First-principles data

## Zr3Cu2Tl2 (I4/mmm)
r2SCAN results
formation energy: -0.01 eV per atom

## monoclinic K₂RuF₅ (C2/m, monoclinic)
r2SCAN results
formation energy: -2.51 eV per atom

## BaIr8Ga6Bi2 (P4/mmm)
r2SCAN results
formation energy: -0.40 eV per atom

## In<sub>3</sub>AlP<sub>4</sub> (R-3m, No. 166)
PBEsol results
formation energy: -0.09 eV per atom

## Cd<sub>4</sub>SnS<sub>5</sub> (I4/mmm, No. 139)
MACE-MPA-0 (machine-learned potential) results
formation energy: -0.48 eV per atom

## InSnSe<sub>3</sub> (P-31m, No. 162)
PET-OMat-S (machine-learned potential) results
remark: doubtful: it includes the strain energy of another functional's geometry
formation energy: -0.36 eV per atom

## famatinite-type InGa<sub>3</sub>P<sub>4</sub>
r2SCAN results
formation energy: -0.47 eV per atom

## Ag<sub>9</sub>Al<sub>5</sub>Si (R3, No. 146)
PET-OMAD-S (machine-learned potential) results
formation energy: 0.03 eV per atom

## monoclinic Al₂GaInN₃As (Pm)
LDA results
remark: doubtful: it includes the strain energy of another functional's geometry
formation energy: -0.54 eV per atom

## Sr<sub>2</sub>InNbO<sub>6</sub> (P2<sub>1</sub>/c, No. 14)
revPBE+D3 results
formation energy: -2.61 eV per atom

## HfCu<sub>2</sub> (P6/mmm, No. 191)
r2SCAN results
formation energy: -0.14 eV per atom

## Co<sub>21</sub>GaCrB<sub>6</sub> (Fm-3m, No. 225), random solid solution
r2SCAN results
formation energy: -0.10 eV per atom

## ZrCu<sub>4</sub>Zn<sub>8</sub> (I4/mmm, No. 139)
r2SCAN results
formation energy: -0.19 eV per atom

## Ge (germanium) (P2/m, No. 10)
r2SCAN+rVV10 results
formation energy: 0.05 eV per atom

## C<sub>4</sub>H<sub>2</sub>CoN<sub>2</sub>O<sub>5</sub>S (P2<sub>1</sub>, No. 4)
r2SCAN+rVV10 results
formation energy: -0.69 eV per atom

## Zn<sub>2</sub>AuSbO<sub>6</sub> (P2<sub>1</sub>/c, No. 14)
r2SCAN+rVV10 results
formation energy: -1.18 eV per atom

## G-phase Hf<sub>6</sub>Co<sub>16</sub>Si<sub>7</sub>
r2SCAN results
formation energy: -0.61 eV per atom

## BaFe<sub>2</sub>(P<sub>2</sub>O<sub>7</sub>)F<sub>2</sub> (Pmmn, No. 59)
r2SCAN+U results
formation energy: -2.68 eV per atom

## BeCdSn<sub>2</sub>Bi<sub>4</sub> (I-4, No. 82)
SG4 results
formation energy: 0.20 eV per atom

## La<sub>4</sub>ZnAg<sub>2</sub>Ga (R-3m, No. 166)
r2SCAN results
formation energy: -0.38 eV per atom

## C10H9BrN4S (P-1)
r2SCAN+rVV10 results
formation energy: 0.05 eV per atom

## half-Heusler VCoGe
r2SCAN results
formation energy: -0.38 eV per atom

## Mg<sub>5</sub>PbSSe<sub>5</sub> (R3, No. 146)
PBEsol results
formation energy: -1.06 eV per atom

## BaCu<sub>2</sub>FeS<sub>4</sub> (I-42m, No. 121)
PBEsol results
formation energy: -0.69 eV per atom

## Ti<sub>3</sub>W (Fm-3m, No. 225)
r2SCAN results
formation energy: 0.06 eV per atom

## Dy<sub>11</sub>Ni<sub>4</sub>In<sub>9</sub> (Cmmm, No. 65)
r2SCAN results
formation energy: -0.63 eV per atom

## ZrTiPt<sub>10</sub> (C2/m, No. 12)
PET-OMat-S (machine-learned potential) results
formation energy: -0.68 eV per atom

## K<sub>2</sub>Ba<sub>2</sub>GaGe<sub>2</sub> (P-3m1, No. 164)
r2SCAN results
formation energy: -0.40 eV per atom

## RbPbMnBr<sub>5</sub> (C2/c, No. 15)
r2SCAN+U+rVV10 results
formation energy: -1.32 eV per atom

## BaFe(CO<sub>3</sub>)<sub>2</sub> (P-1, No. 2)
r2SCAN+U results
formation energy: -2.06 eV per atom

## SiO<sub>2</sub> (silicon(IV) oxide) (I-43m, No. 217)
r2SCAN+rVV10 results
formation energy: -3.01 eV per atom
observed: SiO2 (phase not stated): formation enthalpy = -911 kJ/mol

## K<sub>3</sub>Np<sub>2</sub>O<sub>7</sub> (P-1, No. 2)
r2SCAN+U results
formation energy: -2.76 eV per atom